Computed values

r2SCAN run on SrSb2Te8Se2 [No. 20] finished: unit cell volume = 1867 Å³, number of formula units Z = 4, volume per atom = 35.91 Å³
MS-PBEl run on In4AsSb3 [Amm2] finished: cell volume = 542.6 Å³, number of atoms in the cell = 16
r2SCAN+D3(BJ) run on Sr2SnO4 [No. 70] finished: cell volume V = 977.3 Å³, number of atoms in the cell = 56, volume per atom = 17.45 Å³
PBEsol run on Ga2ScIn3N6 [No. 1] (remark: doubtful: it relaxed to a cell whose proportions differ from the given one's by over 8%) finished: unit cell volume = 165.7 Å³, number of formula units Z = 1
PBE run on Nb [Im-3m] finished: conventional cell volume = 36.06 Å³, number of atoms in the cell = 2
r2SCAN run on Sc5RhAl4 [P4/mmm] finished: cell volume = 186.6 Å³, number of atoms in the cell = 10
PET-MAD-S 1.6 (machine-learned potential) run on LaAu4In2 [I4/mmm] finished: unit-cell volume = 296.0 Å³, number of formula units Z = 2
CHGNet 0.3.0 (machine-learned potential) run on WMo [No. 65] finished: cell volume (4 atoms) = 64.31 Å³
SevenNet-l3i5 (machine-learned potential) run on LiLaSn2O6 [No. 121] finished: unit cell volume = 261.5 Å³, number of formula units Z = 2
r2SCAN run on Y2Mn2O3S2 [No. 119] finished: unit cell volume (18 atoms) = 290.3 Å³, volume per atom = 16.13 Å³
PBE+D3(BJ) run on SnSSe [No. 186] finished: conventional cell volume (Z = 2) = 145.2 Å³
optPBE-vdW run on La2CoRu2Ni [No. 12] finished: unit cell volume (Z = 2) = 216.9 Å³
PBEsol run on WC [I41/amd] finished: cell volume = 177.0 Å³, number of atoms in the cell = 16
HISS run on Zn2Hf2BiSb [No. 74] finished: unit-cell volume (Z = 4) = 518.9 Å³, volume per atom = 21.62 Å³
r2SCAN run on RuPt [P4/nmm] finished: unit cell volume (Z = 2) = 57.76 Å³
PBEsol run on Sc4FePd2Zn [No. 166] finished: volume of the conventional unit cell (hexagonal axes) = 403.9 Å³, number of atoms in the cell = 24
PBEsol run on Zn7SnS4Se4 [No. 65] finished: volume of the unit cell (32 atoms) = 572.8 Å³, volume per atom = 17.90 Å³
r2SCAN run on CaFePtSi2 [No. 119] finished: unit cell volume = 160.6 Å³, number of formula units Z = 2
r2SCAN run on Ba2Au3Ga4Bi [P-4m2] finished: cell volume (Z = 1) = 241.6 Å³, volume per atom = 24.16 Å³
HSE06 run on Mg3Y2CuAu [No. 38] finished: conventional cell volume = 327.1 Å³, number of atoms in the cell = 14
r2SCAN+SOC run on BaYPd2Ga2 [P-3m1] finished: volume of the unit cell (6 atoms) = 140.8 Å³
HSE06 run on BaLaTiS4 [No. 129] finished: unit cell volume (Z = 2) = 358.7 Å³, volume per atom = 25.62 Å³
SevenNet-l3i5 (machine-learned potential) run on Cd4As3P5 [P1] finished: cell volume V = 311.7 Å³, number of formula units Z = 1, volume per atom = 25.97 Å³
AM05 run on BeMgCd2Te3Se [No. 8] finished: cell volume (Z = 2) = 468.3 Å³
MACE-MPA-0 (machine-learned potential) run on TaRuRh2 [No. 123] finished: volume of the unit cell (4 atoms) = 59.42 Å³
PET-OMAD-S (machine-learned potential) run on Sc6Sb2PS3 [No. 12] finished: unit cell volume (24 atoms) = 471.9 Å³
PBEsol run on InAlPAs [No. 115] finished: unit-cell volume = 192.5 Å³, number of formula units Z = 2
r2SCAN run on VTe7S8O32 [No. 1] finished: unit-cell volume = 713.3 Å³, number of formula units Z = 1, volume per atom = 14.86 Å³
PBEsol run on GdRhH6 [No. 166] finished: volume of the unit cell (hexagonal axes, 24 atoms) = 192.7 Å³
SevenNet-l3i5 (machine-learned potential) run on KNi2Se2 [No. 139] finished: unit cell volume = 204.3 Å³, number of formula units Z = 2
r2SCAN run on CsLa2CuTeSe3 [No. 63] finished: volume of the conventional unit cell (32 atoms) = 1030 Å³
PET-OMat-S (machine-learned potential) run on PtNiGe2 [No. 26] finished: volume of the conventional unit cell (8 atoms) = 121.9 Å³